Calculated properties

When orthorhombic Rb₂VCl₃F (space group Immm, No. 71) is calculated with r2SCAN+U+rVV10, the hole mass (along b) is 19 m_e and the hole mass (along a) is 30 m_e. We ran DFT (r2SCAN) on orthorhombic ZnSiN2 (space group Pna21) and found that its hole mass (along c) is 0.60 m_e, its hole mass (along a) is 3.1 m_e and its hole mass (along b) is 4.4 m_e. We ran DFT (r2SCAN) on monoclinic Ba₂Bi₂O₅ (space group P2₁/c, No. 14) and found that its hole mass (along b) is 1.4 m_e, its hole mass (at 14° from a) is 1.7 m_e and its hole mass (at 14° from the normal to the ab plane) is 2.2 m_e. When monoclinic SrSeO₃ (space group P2₁/c, No. 14) is calculated with DFT (r2SCAN), the hole mass (at 2° from a) is 2.3 m_e, the hole mass (at 2° from the normal to the ab plane) is 18 m_e and the hole mass (along b) is 39 m_e. When monoclinic MgSb₂S₄ (space group C2/m, No. 12) is calculated with r2SCAN+rVV10, the hole mass (along c) is 0.49 m_e, the hole mass (normal to the bc plane) is 1.5 m_e and the hole mass (along b) is 1.7 m_e. We ran DFT (r2SCAN) on monoclinic Y₂Ag₂US₆ (space group C2/m, No. 12) and found that its hole mass (at 2° from a) is 4.9 m_e, its hole mass (at 2° from the normal to the ab plane) is 10 m_e and its hole mass (along b) is 14 m_e. When monoclinic Cs₇Cu₆F₁₉ (space group P2₁/c, No. 14) is calculated with DFT (r2SCAN), the hole mass (along b) is 4.7 m_e and the hole mass (along c) is 35 m_e. We ran DFT (r2SCAN) on hexagonal Y₃CuSiSe₇ (space group P6₃, No. 173) and found that its hole mass (in the ab plane) is 0.81 m_e and its hole mass (along c) is 3.9 m_e.